{"compound": "ErAu2 in contact with AlGaSb2(001)", "method": "r²SCAN with HSE06 band edges", "remark": "this method failed its lab check; 4f levels left out", "ΦBn [eV]": 0.23, "ΦBp [eV]": 0.61}
{"compound": "Ta3Sb on AlGaN2(000-1)", "method": "r²SCAN with HSE06 band edges", "remark": "this method failed its lab check", "ΦBn [eV]": 1.52, "ΦBp [eV]": 2.66}
{"compound": "cubic MgAg(110)/monoclinic SrAl4O7(001)", "method": "r²SCAN+rVV10 with HSE06 band edges", "remark": "this method failed a lab check: a barrier's change between two metals on one substrate", "ΦBn [eV]": 1.41, "ΦBp [eV]": 4.18}
{"compound": "interfacial Mo_Pt in PtSi(001)/Si(001)", "system": "0.84×10¹⁴ per cm²", "method": "DFT-HSE06", "remark": "an idealized interface; the same calculation in r2SCAN failed its lab check", "electron Schottky barrier height [eV]": 0.86, "p-type SBH [eV]": 0.29}
{"compound": "IrSi in contact with Ge(111)", "method": "r²SCAN with HSE06 band edges", "ΦBn [eV]": 0.644, "ΦBp [eV]": 0.00861}
{"compound": "hexagonal SrPd5(10-10)/α-B6O(10-11)", "method": "r²SCAN+rVV10 with HSE06 band edges", "remark": "this method failed a lab check: a barrier's change between two metals on one substrate", "ΦBn [eV]": 1.79, "ΦBp [eV]": 1.01}
{"compound": "PdPb2 in contact with InP(110)", "method": "r²SCAN with HSE06 band edges", "remark": "this method failed its lab check", "ΦBn [eV]": 0.43, "ΦBp [eV]": 0.91}
{"compound": "Fe3Si in contact with GaP(001)", "method": "r²SCAN with HSE06 band edges", "remark": "this method failed a lab check: a barrier's change between two contacts on one III–V crystal; this method failed a lab check: a barrier's change between two nitrides or other such compounds on Si or Ge", "ΦBn [eV]": 0.903, "ΦBp [eV]": 1.33}